First-principles data

Within r2SCAN+rVV10 shifted to the HSE06 gap, C8H9N3S (#4) is found to have a refractive index at 589 nm in a direction 15° from the a axis of 1.67, a real part of the refractive index for E ∥ b at 589 nm of 1.97 and a refractive index at 589 nm at 17° to the c axis of 2.20.
In2Ga4O9 (#165) was studied in r2SCAN shifted to the HSE06 gap, where its refractive index for 589 nm light polarised normal to the c axis equals 2.01 and its refractive index along the c axis at 589 nm equals 1.98.
Within r2SCAN shifted to the HSE06 gap, AgInF5 (#71) is found to have an index of refraction for a-polarized light (589 nm) of 1.71, a real part of the refractive index for E ∥ b at 589 nm of 1.57 and a refractive index along the c axis at 589 nm of 1.80.
α-CuAlCl4 was studied in r2SCAN shifted to the HSE06 gap, where its refractive index for 589 nm light polarised normal to the c axis equals 1.73 and its refractive index along the c axis at 589 nm equals 1.74.
Within r2SCAN shifted to the HSE06 gap, Sr2Zn7F18 (#2) is found to have an index of refraction at 35° to the b-axis for a wavelength of 589 nm of 1.51, a refractive index at 589 nm in a direction 62° from the a axis of 1.51 and a refractive index at 589 nm in a direction 36° from the a axis of 1.52.
(H5O2)(BF4) (P21/c) was studied in r2SCAN+rVV10 shifted to the HSE06 gap, where its RI (589 nm, ⊥ bc plane) equals 1.36, its refractive index along the c axis at 589 nm equals 1.37 and its real part of the refractive index for E ∥ b at 589 nm equals 1.38.
FeGeOS (#29) was studied in r2SCAN shifted to the HSE06 gap, where its index of refraction for a-polarized light (589 nm) equals 2.84, its real part of the refractive index for E ∥ b at 589 nm equals 2.68 and its refractive index along the c axis at 589 nm equals 3.04.
SrCo2V2O8 (I41cd) was studied in r2SCAN+U shifted to the HSE06 gap, where its refractive index for 589 nm light polarised normal to the c axis equals 2.22 and its refractive index along the c axis at 589 nm equals 2.20.
KAgMgCl4 (#11) was studied in r2SCAN+rVV10 shifted to the HSE06 gap, where its real part of the refractive index for E ∥ b at 589 nm equals 1.70, its refractive index at 589 nm in a direction 51° from the a axis equals 1.71 and its refractive index at 589 nm at 36° to the c axis equals 1.74.
C13H10I2N2O (#15) was studied in r2SCAN+rVV10 shifted to the HSE06 gap, where its refractive index at 589 nm at 27° to the c axis equals 1.77, its real part of the refractive index for E ∥ b at 589 nm equals 1.89 and its refractive index at 589 nm in a direction 29° from the a axis equals 2.25.
K2H7P3O9 (P-1) was studied in r2SCAN shifted to the HSE06 gap, where its refractive index at 589 nm at 43° to the c axis equals 1.50, its index of refraction at 28° to the b-axis for a wavelength of 589 nm equals 1.51 and its refractive index at 589 nm in a direction 42° from the a axis equals 1.54.